DFT results

When FeGeF6 in P-1 is calculated with r2SCAN+U, the average electron effective mass is 0.61 m0.

We ran TASK on Zn2AlNSe2 in Cmc2_1 and found that its average electron effective mass is 0.21 m0.

When C12H9ClFNO3 in P-1 is calculated with r2SCAN+rVV10, the average electron effective mass is 2.90 m0.

We ran r2SCAN+U+rVV10 on C2H14CuF8N2O4V2 in P-1 and found that its average electron effective mass is 21.00 m0.

We ran optB86b-vdW on magnesium metasilicate in P2_1/c (+3% equibiaxial strain in (100)) and found that its average electron effective mass is 0.44 m0.

We ran DFT-PBEsol on BaSr2CaSb2O in I4mm and found that its average electron effective mass is 0.19 m0.

We ran r2SCAN+U+rVV10 on CsAgNiCl6 in P312 and found that its average electron effective mass is 13.00 m0.

We ran r2SCAN+rVV10 on MgCrO4·11H2O in P-1 and found that its average electron effective mass is 23.00 m0.

When LaGaH4F2 in I4/mmm is calculated with DFT-r2SCAN, the average electron effective mass is 0.91 m0.

We ran DFT-PBEsol on LiAgNaTaTe4 in P222 (remark: doubtful) and found that its average electron effective mass is 0.92 m0.

When Cs3Pr2SmSe6 in C2/m is calculated with r2SCAN+rVV10, the average electron effective mass is 0.49 m0.

When Cs2KBr3 in P-3m1 is calculated with r2SCAN+rVV10, the average electron effective mass is 0.39 m0.